DFT results

crystal; space group; case; method; result
C7H4Br2O; P21/m, no. 11; +3% biaxial strain in the (010) plane; HSE06+D3; "distance from H to its farthest first-shell neighbor 1.084 Å; lattice strain perpendicular to the (010) planes -1.398 %"
C7H6ClNO2; P-1, no. 2; at 4.5 GPa; HSE06+D3; "distance from H to its farthest first-shell neighbor 1.085 Å; (V − V0)/V0 -18.22 %"
C2H8FN4O4P; Cc, no. 9; at 4.5 GPa; r²SCAN+D3(BJ); "distance from H to its farthest first-shell neighbor 1.029 Å; (V − V0)/V0 -14.66 %"